## hexagonal Br3 Cs1 Mg1 [P6₃/mmc]
PET-OMat-S (machine-learned potential) results
cell volume V: 351.3 Å³
number of atoms in the cell: 10

## rhombohedral As1 Ga3 In1 N3 [R3m]
GGA-PBEsol results
cell volume V (hexagonal axes): 353.4 Å³
number of formula units Z: 3

## NbN [I41md]
r2SCAN+rVV10 results
cell volume V: 86.55 Å³
number of atoms in the cell: 8

## NbRuMo2 [Imm2]
optB88-vdW results
cell volume V: 128.4 Å³
number of atoms in the cell: 8

## trigonal Co1 F6 Fe1 Li1 [P312]
r2SCAN+U results
cell volume V (36 atoms): 401.4 Å³
volume per atom: 11.15 Å³

## monoclinic As6 Ba1 Pt4 [C2/c]
r²SCAN results
cell volume V (44 atoms): 885.7 Å³

## orthorhombic Cl1 S1 Sc1 [Pmmn]
DFT-LDA results
cell volume V: 129.6 Å³
number of atoms in the cell: 6
volume per atom: 21.60 Å³

## orthorhombic Ge1 Si1 Sn2 [Imm2]
GGA-PBE results
cell volume V: 461.4 Å³
number of atoms in the cell: 16
volume per atom: 28.84 Å³

## rhombohedral Cr3 Mn1 Nb2 [R3̄m]
r²SCAN results
cell volume V (hexagonal axes): 253.3 Å³
number of atoms in the cell: 18

## monoclinic O32 V25 [C2]
r²SCAN results
cell volume V (114 atoms): 1167 Å³

## orthorhombic Ca2 La1 O7 Rh2 [Cmc2₁]
r2SCAN+rVV10 results
cell volume V (Z = 4): 596.6 Å³

## tetragonal As2 Ba1 Lu2 [I4/mmm]
PET-MAD-S 1.6 (machine-learned potential) results
cell volume V: 288.5 Å³
number of formula units Z: 2

## triclinic Fe1 Pb2 Sb1 [P1̄]
r2SCAN+rVV10 results
cell volume V: 2202 Å³
number of formula units Z: 20

## orthorhombic Lu2 S4 Sr1 [Pnma]
HSE06+D3 results
cell volume V (28 atoms): 631.4 Å³

## monoclinic Al1 Ga1 La2 O6 [C2/m]
MACE-MPA-0 (machine-learned potential) results
cell volume V: 233.0 Å³
number of formula units Z: 2

## monoclinic Cd2 Mg1 S1 Se3 Zn1 [Pm]
r²SCAN results
cell volume V: 205.6 Å³
number of formula units Z: 1
volume per atom: 25.70 Å³